ZnGaAlSeTe3 (P1, triclinic), using the ZnInAlSeTe3 cell parameters by r2SCAN meta-GGA → lowest optical phonon frequency at Γ (imaginary shown as negative) 64.51 1/cm
SrAs2O6 (P63/mcm) by r2SCAN+rVV10 → cell volume per atom 12.3 Å^3/atom
U4RhGa12 (Im-3m, cubic) by r2SCAN meta-GGA → minimum rhodium–gallium bond distance d_min 2.50 angstrom, shortest Ga–Ga distance 2.80 angstrom, minimum uranium–gallium bond distance d_min 3.04 angstrom
Li3ZrV2S6 (C2/m, monoclinic) by r2SCAN meta-GGA → E above hull 0.0 meV per atom, atomisation energy per atom 4.68 eV per atom, volumetric mass density 3.35 g/cm3
lead hexathiohypodiphosphate (Pb2P2S6) (P21/c, monoclinic), missing S atom (v_S) by the study of a defect in DD-RSH-CAM (with r2SCAN's lattice and size correction) → donor level below the CBM (DD-RSH-CAM) 2.18 eV, depth of the deepest S vacancy level from the nearest band edge (DD-RSH-CAM) 1.07 eV
NiAl16Hf7O40 (P1) by r2SCAN0 → cell volume per atom 11.0 Å^3/atom
GeSn (Pmna, orthorhombic) by GGA-PBEsol (remark: metallic, and in good metals electrons carry most of the heat; the lattice part leaves out scattering by electrons, so may be too high) → lowest optical phonon frequency at Γ (imaginary shown as negative) 33.18 1/cm, average κL at room temperature 9.828 W/(m·K), isotropic average of the lattice thermal conductivity tensor at room temperature in the absence of isotopic disorder 10.25 W/(m·K)
InAuZrTe3, (010) film, about 8 Å thick (on the ordered crystal's own axes), with Ag for the outermost In by GGA-PBEsol → mean nearest-neighbour distance 2.792 angstrom, distance between the outermost atomic planes 4.263 angstrom, dNN between a substituted site and the rest of the film 2.764 angstrom
Zr2VMn3 (R-3m, rhombohedral) by r2SCAN meta-GGA → shear modulus of elasticity 66.6 GPa, modulus of elasticity 159 GPa, Poisson coefficient 0.20, volumetric mass density 6.61 g/cm3, inverse volume compressibility 86.6 GPa, elastic anisotropy index Aᵁ 0.24
Zr6ZnN (P-1, triclinic) by r2SCAN meta-GGA → Zr 4d projected DOS at the Fermi level (states/eV per Zr atom) 0.84, Zn 3d projected DOS at the Fermi level (states/eV per Zn atom) 0.018, N 2p projected DOS at the Fermi level (states/eV per N atom) 0.066
Cr3Si-type Mo3Pt by r2SCAN meta-GGA → Mo 4d projected DOS at the Fermi level (states/eV per Mo atom) 0.97, Pt 5d projected DOS at the Fermi level (states/eV per Pt atom) 0.59
perovskite potassium zinc fluoride (Pm-3m, cubic) by HSE06+BSE → lowest direct exciton binding energy 1.129 eV, n(589 nm) with excitonic effects 1.551; vs experiment: refractive index = 1.53 (at 589 nm)